[r²SCAN+rVV10] tetragonal indium monoantimonide (No. 136): conventional cell volume (8 atoms) = 293.0 Å³